Computed values

Q: What does r2SCAN+rVV10 with HSE06 band edges give for Fm-3m PbS(100) covered by R-3m CuCrO2(1-102)?
A: The hole barrier from CuCrO2 into PbS is -0.768 eV and the electron barrier from PbS into CuCrO2 is 2.05 eV.

Task: estimate the r2SCAN result for BaCa4Ag (space group P21/m).
Answer: density 2.59 g/cm3

Q: What does HSE06 with spin–orbit coupling give for holes in ZrI2 (space group Pmn21)?
A: The (PF/τ)_max (300 K) is 8.8 ×10¹⁰ W/(m K² s), the (PF/τ)_max (600 K) is 25 ×10¹⁰ W/(m K² s) and the (PF/τ)_max (900 K) is 39 ×10¹⁰ W/(m K² s).

Task: estimate the r2SCAN result for Ca1 Pd2 Zn2 (space group I4/mmm).
Answer: mean atoms-in-molecules (AIM) charge on Ca 1.45 e, mean atoms-in-molecules (AIM) charge on Pd -0.83 e and mean atoms-in-molecules (AIM) charge on Zn 0.11 e

Q: What does HSE06 give for Al2 Mg2 S1 Se4 (space group P-3m1)?
A: The calculated direct band gap is 2.36 eV.

Task: estimate the r2SCAN result for Cu1 N3 Zr2 (10-17) (space group R-3m).
Answer: specific surface energy 1.50 J/m^2

Task: estimate the r2SCAN result for amorphous Al–Sc–O (29.2 at.% Al, 10.8 at.% Sc and 60 at.% O) (remark: a learned potential made the glass).
Answer: static k value 11.444

Q: What does r2SCAN+rVV10 give for Ba1 S4 Sn2 (space group Pnma)?
A: The electric field gradient Vzz at Ba is 6.50 ×10²¹ V/m², the ηQ(Ba) is 0.00, the magnitude of e²qQ/h at the Ba site is 37.1 MHz and the highest Ba NQR frequency is 18.6 MHz.

Q: What does r2SCAN give for Hf1 Mg2 N4 Zr1 (space group P2/m)?
A: The first-neighbor distance r(Hf–N) is 2.20 angstrom, the first-neighbor distance r(Zr–N) is 2.22 angstrom and the first-neighbor distance r(Mg–N) is 2.28 angstrom.

Task: estimate the r2SCAN result for LiErO2 (space group P21/c).
Answer: average frequency weighted by the Li partial VDOS 377 cm-1, average frequency weighted by the Er partial VDOS 148 cm-1 and average frequency weighted by the O partial VDOS 404 cm-1

Q: What does r2SCAN+rVV10 give for Na2SrCeCl8 (space group P2/m)?
A: The VB1–VB2 splitting is 0.06 eV.

Task: estimate the r2SCAN result for O21 Si6 Sr7 Zr1 (space group R-3) (remark: has imaginary modes; without LO-TO splitting).
Answer: ω_max(Γ) 1058 cm-1